Calculated properties

Compound	Space group	Method	Result
rock-salt europium telluride	-	r2SCAN0	unit cell volume 292.5 Å³; number of formula units Z 4
In2B2NSb3	P3m1, #156	r2SCAN meta-GGA	unit cell volume (8 atoms) 172.9 Å³
Ag2MnIn	Fm-3m, #225	r2SCAN meta-GGA	unit cell volume 287.7 Å³; number of formula units Z 4
Ta5V	Cmmm, #65	rev-vdW-DF2	unit cell volume 206.8 Å³; number of atoms in the cell 12
Ta4NiPt	P4/mcc, #124	r2SCAN meta-GGA	unit cell volume (Z = 2) 198.5 Å³
Hg2ZnO3	Pc, #7	r2SCAN+rVV10	unit cell volume 1044 Å³; number of formula units Z 12
Ga3AlP2SbAs	P1	r2SCAN meta-GGA	unit cell volume 366.1 Å³; number of atoms in the cell 16; volume per atom 22.88 Å³
AgIn3Sb2Te2	P-4m2, #115	r2SCAN+rVV10	unit cell volume 273.1 Å³; number of formula units Z 1; volume per atom 34.14 Å³
Pb3Sn2Se2Te3	R3m, #160	DFT (PBEsol)	unit cell volume (hexagonal axes, Z = 3) 912.7 Å³
Ru2MoAl7Co	Cm, #8	r2SCAN meta-GGA	unit cell volume (Z = 2) 308.5 Å³
ordered Sn0.4Ge0.6	R3m, #160	HSE06 hybrid DFT	unit cell volume (hexagonal axes) 829.4 Å³; number of atoms in the cell 30
zinc-blende ZnSe	-	DFT-LDA	unit cell volume 171.9 Å³; number of formula units Z 4; volume per atom 21.48 Å³
Hf6SiAs2	P3, #143	MACE-MPA-0 (machine-learned potential)	unit cell volume (18 atoms) 339.3 Å³
K2AgAsSeS3	Cm	DFT (PBEsol)	unit cell volume 422.2 Å³; number of formula units Z 2
ZrMoSi	Pnma, #62	DFT (PBEsol)	unit cell volume 198.3 Å³; number of atoms in the cell 12
carbon dioxide (CO2)	C2/c, #15	PET-OMAD-S+D3(BJ) (machine-learned potential)	unit cell volume (Z = 4) 193.3 Å³; volume per atom 16.11 Å³